First-principles data

| compound | space group | theory | result |
|---|---|---|---|
| YZnPS | R-3m | HSE06+D3 | unit cell volume (hexagonal axes, 24 atoms) 526.0 Å³; volume per atom 21.92 Å³ |
| Gd2BiO2 | I4/mmm | DFT (r2SCAN) | unit cell volume 208.4 Å³; number of atoms in the cell 10 |
| Hf₂S | P6₃/mmc | DFT (LDA) | unit cell volume (Z = 2) 110.5 Å³; volume per atom 18.42 Å³ |
| Ga₃NiBa | I4mm | DFT (r2SCAN) | unit cell volume 206.9 Å³; number of formula units Z 2; volume per atom 20.70 Å³ |
| Ti₃HfN₂ | Amm2 | DFT (PBEsol) | unit cell volume (12 atoms) 153.6 Å³ |
| AlInBaSi | Amm2 | DFT (r2SCAN) | unit cell volume (Z = 4) 424.6 Å³ |
| ZnHgMg₂Se₃S | Cm | PET-OMat-S (machine-learned potential) | unit cell volume 415.3 Å³; number of formula units Z 2; volume per atom 25.96 Å³ |
| AlB5N4P2 | Cm | GFN1-xTB (tight binding) | unit cell volume (24 atoms) 292.5 Å³ |
| InN | - | PET-MAD-S 1.6+D3(BJ) (machine-learned potential) | unit cell volume 61.61 Å³; number of formula units Z 2; volume per atom 15.40 Å³ |
| KTeO₂F | P2₁/m | DFT (r2SCAN) | unit cell volume 202.4 Å³; number of formula units Z 2 |
| Zn₈S₆SeTe | R3m | DFT (r2SCAN) | unit cell volume (hexagonal axes) 1008 Å³; number of formula units Z 3 |
| Sn2AsTe | R-3m | r2SCAN+rVV10 | unit cell volume (hexagonal axes) 679.9 Å³; number of formula units Z 6 |